{"compound": "WCo3", "space_group": "R-3m", "method": "DFT (PBEsol)", "remark": "another spin order may be lower", "magnetic moment per formula unit [μB]": 0.60}
{"compound": "Ca2Nb3Ge4", "space_group": "P41212", "method": "r2SCAN meta-GGA", "remark": "the magnetic order is undecided", "magnetic moment per formula unit [μB]": 0.6}
{"compound": "Sr7Ga4HfTa4O24", "space_group": "R3", "method": "r2SCAN meta-GGA", "magnetic moment per formula unit [μB]": 0.00}
{"compound": "YZnGa", "space_group": "P63/mmc", "method": "r²SCAN+rVV10", "magnetic moment per formula unit [μB]": 0.00}
{"compound": "SrCaRuTaO6", "space_group": "F-43m", "method": "r2SCAN meta-GGA", "remark": "another spin order may be lower", "magnetic moment per formula unit [μB]": 1.0}
{"compound": "CeCuOS", "space_group": "P4/nmm", "method": "optB86b-vdW", "magnetic moment per formula unit [μB]": 0.98}
{"compound": "NbRuH6", "space_group": "Fm-3m", "method": "DFT (PBE)", "magnetic moment per formula unit [μB]": 1.00}
{"compound": "RhZr7Ge8O32", "space_group": "P1", "method": "r2SCAN meta-GGA", "remark": "the magnetic order is undecided", "magnetic moment per formula unit [μB]": 1.00}